Calculated properties

* Nb$_{2}$Tl$_{5}$S$_{4}$Cl$_{9}$ (Immm), neutral vacant Tl site, site 2a at 0 0 0, Tl-rich: r2SCAN+rVV10 formation energy without structural relaxation 1.85 eV, total moment difference (final − initial) 1 μ_B
* W$_{2}$As$_{3}$ (C2/m), neutral vacant W site, site 4i at 0.25 0 0.13, W-rich: r2SCAN formation energy without structural relaxation 2.06 eV, total moment difference (final − initial) 0.0 μ_B
* IrMgLa$_{4}$ (F$\bar{4}$3m), neutral vacant Ir site, Ir-rich: r2SCAN formation energy without structural relaxation 2.89 eV, total moment difference (final − initial) 0.0 μ_B
* Cu8Ge (I4/mmm), neutral Ge vacancy, Ge-rich: r2SCAN formation energy without structural relaxation 1.03 eV, total moment difference (final − initial) 0.0 μ_B
* MgO2 (Pa-3), neutral O vacancy, O-rich: r2SCAN formation energy without structural relaxation 2.03 eV, total moment difference (final − initial) 0.0 μ_B
* Zr$_{3}$Ba$_{4}$O$_{10}$ (I4/mmm), neutral vacant O site, site 4e at 0 0 0.21, O-rich: r2SCAN formation energy without structural relaxation 6.80 eV, total moment difference (final − initial) 0.0 μ_B
* NiScC$_{2}$ (P4/nmm), neutral vacant C site, site 2c at 0.25 0.25 0.65, C-rich: r2SCAN formation energy without structural relaxation 1.54 eV, total moment difference (final − initial) 0.0 μ_B
* tungsten sulfoselenide (WSeS) (P$\bar{6}$m2), neutral vacant S site, S-rich: r2SCAN+rVV10 formation energy without structural relaxation 3.75 eV, total moment difference (final − initial) 0.0 μ_B
* YNi2B2C (I4/mmm), neutral Ni vacancy, Ni-rich: r2SCAN formation energy without structural relaxation 2.47 eV, total moment difference (final − initial) 0.0 μ_B
* Fe$_{2}$UB$_{6}$ (Immm), neutral vacant B site, site 4h at 0 0.14 0.5, B-rich: r2SCAN formation energy without structural relaxation 1.77 eV, total moment difference (final − initial) 0.0 μ_B
* CuTiSi (Pnma), neutral vacant Ti site, Ti-rich: r2SCAN formation energy without structural relaxation 3.08 eV, total moment difference (final − initial) 0.0 μ_B
* Os$_{2}$KO$_{6}$ (Fd$\bar{3}$m), neutral vacant K site, K-rich: r2SCAN formation energy without structural relaxation 3.96 eV, total moment difference (final − initial) 0.0 μ_B
* TmNi2P2 (I4/mmm), neutral P vacancy, P-rich: r2SCAN formation energy without structural relaxation 2.75 eV, ΔM$_{tot}$ (excluding 4f moments) 0.0 μ_B
* rock-salt scandium monoselenide, neutral vacant Se site, Se-rich: r2SCAN formation energy without structural relaxation 4.17 eV, total moment difference (final − initial) 0.0 μ_B
* Co3Ru (P-6m2), neutral Ru vacancy, Ru-rich: r2SCAN formation energy without structural relaxation 1.63 eV, total moment difference (final − initial) 0.0 μ_B
* cubic Mo$_{4}$GaSe$_{8}$, neutral vacant Ga site, Ga-rich: r2SCAN formation energy without structural relaxation 3.20 eV, total moment difference (final − initial) -3 μ_B
* HfCa$_{6}$O$_{8}$ (Fm$\bar{3}$m), neutral vacant O site, site 24e at 0.22 0 0, O-rich: r2SCAN formation energy without structural relaxation 7.29 eV, total moment difference (final − initial) 0.0 μ_B
* rubidium neodymium tetraphosphate (RbNdP$_{4}$O$_{12}$) (C2/c), neutral vacant P site, site 8f at 0.22 0.48 0.44, P-rich: r2SCAN formation energy without structural relaxation 15.80 eV, ΔM$_{tot}$ (excluding 4f moments) 1 μ_B
* V2P (Pnma), neutral P vacancy, P-rich: r2SCAN formation energy without structural relaxation 3.83 eV, total moment difference (final − initial) 0.1 μ_B
* SnGa$_{5}$La$_{3}$O$_{14}$ (P321), neutral vacant Ga site, site 2d at 1/3 2/3 0.47, Ga-rich: r2SCAN formation energy without structural relaxation 9.76 eV, total moment difference (final − initial) 1 μ_B
* ScMn$_{3}$Mg$_{2}$S$_{8}$ (C2/m), neutral vacant Mg site, Mg-rich: r2SCAN formation energy without structural relaxation 4.22 eV, total moment difference (final − initial) -1.1 μ_B